Computed values

r2SCAN meta-GGA gives CuScS2 in C2/m a Fröhlich polaron coupling constant for holes of 0.752, a h⁺ polaron binding energy of 31 meV and a mean polar LO phonon energy of 41 meV.

r²SCAN+rVV10 and r²SCAN gives orthorhombic Rb₂AgNbS₄ in Fddd, #70 a Fröhlich polaron coupling constant for holes of 3.85, a h⁺ polaron binding energy of 71 meV, a m* (hole polaron) of 4.4 m_e and a mean polar LO phonon energy of 17 meV.

r2SCAN meta-GGA gives Sr2Sc2(B2O5)(BO3)2 in P-1 a Fröhlich polaron coupling constant for holes of 7.55 and a mean polar LO phonon energy of 62 meV.

r2SCAN meta-GGA gives MgH4C4O6 in C2/c a Fröhlich polaron coupling constant for holes of 6.72 and a mean polar LO phonon energy of 68 meV.

r2SCAN meta-GGA predicts that monoclinic GaVO₄ in C2/m, #12 has a Fröhlich polaron coupling constant for holes of 4.14, a h⁺ polaron binding energy of 315 meV and a mean polar LO phonon energy of 73 meV.

r²SCAN+rVV10 and r²SCAN predicts that tetragonal Ag₂CuVTe₄ in P-42m, #111 has a Fröhlich polaron coupling constant for holes of 0.288, a h⁺ polaron binding energy of 3.5 meV, a m* (hole polaron) of 0.57 m_e and a mean polar LO phonon energy of 12 meV.

r²SCAN+rVV10 and r²SCAN gives trigonal WMo₂Se₂S₄ in P3m1, #156 a Fröhlich polaron coupling constant for holes of 0.019, a h⁺ polaron binding energy of 0.74 meV and a m* (hole polaron) of 0.90 m_e.

r²SCAN+rVV10 and r²SCAN gives hexagonal W₂SeS₃ in P-6m2, #187 a Fröhlich polaron coupling constant for holes of 0.007, a h⁺ polaron binding energy of 0.26 meV and a m* (hole polaron) of 0.68 m_e.